When Mo₂W₂Ir₂PtAg in Pmm2 (SL with (m, n) = (1, 1)) is calculated with r2SCAN, the average volume per atom is 15 Å3/atom.
When BiAmO₂Cl₂ in P4mm is calculated with HSE06, the calculated smallest direct band-gap energy Eg,dir is 2.72 eV.
When Y₂Cu₄InGa₃ in P4̄m2 is calculated with r2SCAN, the free-carrier plasma frequency is 5.70 eV, the root mean square (RMS) electron velocity on the Fermi surface is 7.00 ×10⁵ m/s, the ρ0λ product is 11.3 ×10⁻¹⁶ Ω m², the minimum plasma energy ħω_p is 5.23 eV, the max. plasma freq. is 5.92 eV and the product of resistivity and electron mean free path along the most favourable axis is 10.2 ×10⁻¹⁶ Ω m².
When Ni₂AuIn in P4/mmm is calculated with r2SCAN, the reflectance dip wavelength is 410 nm and the R at the reflectance dip is 42 %.
We ran r2SCAN on Y₃Pt₄Zn₂ in C2/m and found that its unscreened Drude plasma energy is 3.95 eV, its lowest unscreened intraband plasma energy over electric-field directions is 3.39 eV, its lowest plasmon frequency is 13.13 eV, its −Re(ε)/Im(ε) at a wavelength of 633 nm is 0.16, its solar-weighted absorptance of an optically thick sample is 42 % and its T_vis of a 10 nm film is 31 %.
When Ti6C5O in C2/m is calculated with r2SCAN, the bulk modulus K is 258 GPa.
When ScNi₂B₂ in I4/mmm is calculated with r2SCAN, the EFG tensor eigenvalue Vzz for Sc is -0.88 ×10²¹ V/m², the Sc-site field-gradient asymmetry parameter is 0.00, the magnitude of the Sc quadrupole coupling constant is 4.66 MHz, the highest zero-field quadrupole resonance frequency of the Sc nuclei is 0.999 MHz, the EFG tensor eigenvalue Vzz for Ni is -0.48 ×10²¹ V/m² and the Ni-site field-gradient asymmetry parameter is 0.00.
We ran r2SCAN on the (001) face of Y₈As₄S₃ in C2/m and found that its surface energy σ is 0.7 J/m^2.
We ran r2SCAN on Nb₄ZnC₂As in P6̄m2 and found that its Im ε_inter at ħω = 0.5 eV is 45, its Im ε_inter at ħω = 0.75 eV is 48, its Im ε_inter at ħω = 1 eV is 43, its Im ε_inter at ħω = 1.25 eV is 30, its Im ε_inter at ħω = 1.5 eV is 29 and its Im ε_inter at ħω = 2 eV is 20.
When BaPd2Ga in R-3m (-1% biaxial strain in the (0001) plane) is calculated with MACE-MPA-0 (machine-learned potential), the strain energy per atom is 1.872 meV atom⁻¹ and the avg. in-plane stress (+ = tension) is -1.239 GPa.
We ran r2SCAN on Ag₃S₂Br₂ in C2/m and found that its optical absorption per unit volume of a small spherical particle in water between 400 and 700 nm is 5.8 μm²/μm³ and its optical absorption per unit volume of a small spherical particle in water between 700 and 1350 nm is 14 μm²/μm³.
When Mg₃HfO₅ in Cmcm is calculated with r2SCAN, the net magnetic moment μ is 0.0 μB/atom.